intermetallic Ni4InAl3 (No. 123) | PBEsol | lowest optical phonon frequency at Γ (imaginary shown as negative): 92.22 cm⁻¹ | ρph(300 K) in the ab plane: 7.001 μΩ cm | c-axis resistivity due to electron-phonon scattering at 300 K: 9.880 μΩ cm | electron-phonon coupling strength λ: 0.323 | electron MFP at 300 K: 14.87 nm
In4Sn3O12 (P1), In vacancy, site 1a at 0 0 0 | r²SCAN with HSE06 band edges | unpaired electron count at charge +2: 1 | unpaired electron count at charge +1: 2 | unpaired electron count at charge 0: 1 | unpaired electron count at charge -1: 0.00 | unpaired electron count at charge -3: 0.00